Calculated properties

AM05 run on Fe₃IrSc₂ [No. 166] finished: magnetic moment per formula unit = 4.77 μB
r²SCAN run on CsTe₃Ti₃ [No. 176] (remark: the magnetic order is undecided) finished: magnetic moment per formula unit = 5.00 μB
r²SCAN run on Ca₃La₂O₆ [No. 12] finished: magnetic moment per formula unit = 0.00 μB
vdW-DF run on Cu₃FeTi₄ [No. 123] (remark: another spin order may be lower) finished: magnetic moment per formula unit = 1.97 μB
r2SCAN+U run on F₈K₂Ni₃ [No. 166] (remark: the magnetic order is undecided) finished: magnetic moment per formula unit = 6.00 μB
r²SCAN run on Al₂CuNiSi₂ [No. 122] finished: magnetic moment per formula unit = 0.00 μB
HSE06 run on CuAlTe2 [P-4m2] finished: magnetic moment per formula unit = 0.00 μB
r²SCAN run on AsO₅Ta [No. 40] finished: magnetic moment per formula unit = 0.00 μB